First-principles data

HSE06 gives a H_i center in amorphous zirconium-oxygen (33.3 at.% Zr and 66.7 at.% O) (mean over sites) (remark: this method failed its lab check; a learned potential made the glass; only 1 of 12 sites gave a value) an effective correlation energy U_eff at q = 0 of -0.89 eV.

HSE06 gives a Pt_Si center in amorphous Si3N4 (mean over sites) (remark: this method failed its lab check in oxides; a learned potential made the glass; only 3 of 6 sites gave a value) an effective correlation energy U_eff at q = 0 of 1.14 eV.

HSE06 predicts that Rh on Ge's site in amorphous GeO2 (mean over sites) (remark: this method failed its lab check; a learned potential made the glass) has an effective correlation energy U_eff at q = 0 of 1.70 eV and an effective correlation energy U_eff at q = -1 of 1.66 eV.

HSE06 predicts that a Cl_O center in amorphous silicon-oxygen (33.3 at.% Si and 66.7 at.% O) (mean over sites) (remark: this method failed its lab check; a learned potential made the glass; HSE06 spreads holes too much in silica; only 3 of 6 sites gave a value) has an effective correlation energy U_eff at q = 0 of -0.83 eV.